## IrGe on a Ge(111) substrate
r2SCAN results
interface energy: 0.49 J/m²

## RuSi [Pmmn]
PBEsol+DMFT results
largest lasting moment of a d shell in the paramagnet: 0.081 μB
largest instantaneous moment of a d shell: 1.441 μB
mass enhancement of the quasiparticles: 1.140

## AlBaH5 [Pna2_1], hole-type charge carriers
HSE06 with spin–orbit coupling results
Seebeck coefficient at 900 K (doping 1e+18 per cm³): 656 μV/K
Seebeck coefficient at 900 K (doping 1e+19 per cm³): 458 μV/K
Seebeck coefficient at 900 K (doping 1e+20 per cm³): 264 μV/K
Seebeck coefficient at 900 K (doping 1e+21 per cm³): 93 μV/K

## half-Heusler RuSbZr, neutral Sb-site vacancy, Sb-rich
r2SCAN results
unrelaxed formation energy: 4.61 eV
change of net moment: 0.0 μB

## CuMn2Pt9 [P4/mmm]
r2SCAN results
mean Bader basin volume (Mn): 9.5 Å³
mean Bader basin volume (Pt): 16.5 Å³
mean Bader basin volume (Cu): 10.0 Å³

## Ti4GaC2 [Cmcm], (011) surface
r2SCAN+rVV10 results
surface energy: 2.6 J/m2

## InSb4Te7 [P-3m1]
r2SCAN results
net moment: 0.0 μB/atom

## ZrAgIn [F-43m]
HSE06 results
volume: 23 Å³/atom

## Au4GaIn2Sr2 [I4/mmm]
r2SCAN results
permittivity at 633 nm (ε1): -11
permittivity at 633 nm (ε2): 11

## rhombohedral perovskite CuLaO3, -1% uniaxial strain along [0001]
r2SCAN results
mean transverse strain: 0.326 %

## NbCu3 [P63/mmc]
PBEsol results
lowest optical phonon at the zone centre (negative if imaginary): -48.73 cm⁻¹

## CMnSc2Zn [P4/mmm]
r2SCAN results
remark: With all its spins parallel, the crystal lies 288 meV per spin above this order in r2SCAN, which is far more than in the model. So its spins don't follow the model, and none of these values can be relied on
Neel temperature: 984 K
mean field temperature: 1390 K
Curie Weiss temperature: 439 K
magnon bandwidth: 397 meV